Calculated properties

Calculations on monoclinic zirconium niobium molybdenum nitride (ZrNbMo2N4) (P2/m) with PBEsol yield a unit cell volume (8 atoms) of 83.96 Å³.
With r2SCAN+rVV10, we obtain for zinc-blende ZnSe (F-43m) a volume of the unit cell of 179.4 Å³ and a number of atoms in the cell of 8.
Calculations on monoclinic titanium niobium telluride (TiNb2Te6) (C2/m) with vdW-DF-cx yield a unit cell volume (18 atoms) of 460.1 Å³.
Calculations on tetragonal Ni-Au-In compound NiAuIn4 (P4/mmm) with OFR2 yield a conventional cell volume of 126.7 Å³ and a number of atoms in the cell of 6.